DFT results

compound & space group & method & result \\
\hline
LaRuIrP2 & I-4m2 & SCAN & cell volume V 177.2 Å³; number of formula units Z 2 \\
CdZn3Mn4S8 & P-4 & DFT (r2SCAN) & conventional cell volume 338.2 Å³; number of formula units Z 1; volume per atom 21.14 Å³ \\
ordered In$_{0.5}$GaAl$_{0.5}$Se$_3$ & R3 & DFT (LDA) & cell volume V (hexagonal axes) 646.2 Å³; number of atoms in the cell 30 \\
TaWC & P3m1 & PET-OMat-S (machine-learned potential) & volume of the conventional unit cell (Z = 1) 39.84 Å³; volume per atom 13.28 Å³ \\
ordered Hf$_{0.5}$Ti$_{1.5}$P & I4mm & DFT (r2SCAN) & unit cell volume 184.7 Å³; number of atoms in the cell 12; volume per atom 15.39 Å³ \\
FeB-type hafnium monosilicide & Pnma & DFT (r2SCAN) & conventional cell volume (8 atoms) 135.4 Å³ \\
La2ZnSb4 & I-4m2 & DFT (r2SCAN) & cell volume V (14 atoms) 405.2 Å³ \\
Rb$_2$BaZn$_2$S$_4$ & C2/m & DFT (r2SCAN) & volume of the unit cell (18 atoms) 524.6 Å³; volume per atom 29.14 Å³ \\
CaMg2N2O8 & P-3 & DFT (r2SCAN) & volume of the unit cell 153.6 Å³; number of atoms in the cell 13 \\
L12 HfRh$_3$ & - & DFT (r2SCAN) & unit cell volume (Z = 1) 59.90 Å³ \\
Ge$_3$Sn$_3$Pb$_2$ & C2 & DFT-PBEsol & volume of the unit cell 501.6 Å³; number of formula units Z 2 \\
WC-type niobium mononitride & - & SevenNet-l3i5 (machine-learned potential) & unit cell volume 22.22 Å³; number of atoms in the cell 2 \\
Mg$_4$RhAu$_3$ & P4/mmm & DFT (r2SCAN) & volume of the conventional unit cell 134.0 Å³; number of atoms in the cell 8; volume per atom 16.75 Å³ \\
Na$_2$TiSe$_2$S & Imm2 & r2SCAN+rVV10 & unit cell volume 267.2 Å³; number of atoms in the cell 12 \\
CuCrTiO4 & P2/m & r2SCAN+U & cell volume V (7 atoms) 87.22 Å³ \\
Tl$_3$(SO$_4$)F & P$\bar{4}$3m & r2SCAN+rVV10 & cell volume 169.3 Å³; number of atoms in the cell 9; volume per atom 18.81 Å³ \\
Sn2S3Se & P21/m & PET-OMAD-S+D3(BJ) (machine-learned potential) & conventional cell volume 260.1 Å³; number of formula units Z 2 \\
SrMgZn$_5$ & I$\bar{4}$m2 & r2SCAN+D4 & unit cell volume 254.7 Å³; number of formula units Z 2; volume per atom 18.19 Å³ \\
wurtzite manganese monoxide & - & r2SCAN+U & unit cell volume 53.20 Å³; number of atoms in the cell 4 \\
In2NbVO8 & P2 & DFT (LDA) & volume of the unit cell (12 atoms) 134.0 Å³ \\
double perovskite Ba$_2$ScNbO$_6$ & Fm$\bar{3}$m & DFT (r2SCAN) & conventional cell volume (Z = 4) 560.4 Å³; volume per atom 14.01 Å³ \\
Zr$_3$HfTi$_2$Pd$_6$ & Cmmm & r2SCAN+SOC & unit-cell volume 420.3 Å³; number of formula units Z 2; volume per atom 17.51 Å³ \\
Na$_2$TaVS$_4$ & P$\bar{6}$m2 & MACE-MPA-0 (machine-learned potential) & unit-cell volume (Z = 1) 141.6 Å³ \\
C$_{17}$H$_{15}$NS & P2$_1$ & r2SCAN+rVV10 & unit-cell volume 654.2 Å³; number of formula units Z 2 \\
Rh$_2$Sn$_3$Ge & Fmm2 & BEEF-vdW & cell volume 471.0 Å³; number of formula units Z 4 \\
K$_2$NaMn$_2$O$_4$ & Fddd & PBE+U & cell volume V 1188 Å³; number of atoms in the cell 72 \\
CoFeNi$_2$ & P4mm & DFT-PBE & volume of the unit cell 44.39 Å³; number of formula units Z 1; volume per atom 11.10 Å³ \\
Mo$_3$Al & Cmcm & SevenNet-l3i5 (machine-learned potential) & volume of the conventional unit cell (Z = 4) 250.2 Å³ \\
PbCu$_9$Cd$_3$Sb$_3$S$_{13}$ & R3 & hybrid DFT (HSE06) & cell volume V (hexagonal axes, 87 atoms) 1837 Å³; volume per atom 21.11 Å³ \\
LaGaBiSb & C222$_1$ & r2SCAN+rVV10 & conventional cell volume 457.6 Å³; number of atoms in the cell 16; volume per atom 28.60 Å³ \\
Na3SbS4 & I-43m & DFT-PBE & unit cell volume 381.1 Å³; number of formula units Z 2 \\
Hf3Co2Cu2Sn4 & C2/m & DFT-PBE & unit cell volume (Z = 2) 401.3 Å³; volume per atom 18.24 Å³ \\